DFT results

- In$_2$BP$_3$ (I$\bar{4}$m2): PBE unit cell volume (Z = 2) 249.0 Å³, volume per atom 20.75 Å³
- IrFeMn$_2$P$_2$ (Pmc2$_1$): r2SCAN unit cell volume (12 atoms) 154.6 Å³
- Ti$_2$Mg$_3$H (Cmcm): r2SCAN unit cell volume (24 atoms) 408.2 Å³
- ZrSiO$_4$ (zirconium silicate) (Pmc2$_1$): PBE unit cell volume 211.1 Å³, number of atoms in the cell 12, volume per atom 17.59 Å³
- Al$_3$Pt$_2$ (P$\bar{3}$m1): CHGNet 0.3.0 (machine-learned potential) unit cell volume 81.51 Å³, number of atoms in the cell 5
- Ni$_2$RuSi$_3$ (P4/mmm): MACE-MPA-0 (machine-learned potential) unit cell volume (6 atoms) 69.64 Å³
- CrAg$_3$Ge$_{12}$Te$_{16}$ (R3m): r2SCAN unit cell volume (hexagonal axes, 96 atoms) 2583 Å³
- W$_3$Ta$_4$ (P6/mmm): r2SCAN unit cell volume (Z = 1) 123.7 Å³
- ZrHfN$_2$ (P4/mmm): PBE unit cell volume 47.58 Å³, number of formula units Z 1
- VBaO$_2$H (P4/mmm): SevenNet-l3i5 (machine-learned potential) unit cell volume 66.41 Å³, number of atoms in the cell 5, volume per atom 13.28 Å³
- Sc3ZnIn3Si2 (P-62m): HSE06 unit cell volume 177.5 Å³, number of formula units Z 1, volume per atom 19.72 Å³
- NiPdZn10 (Imm2): PBEsol unit cell volume 319.6 Å³, number of atoms in the cell 24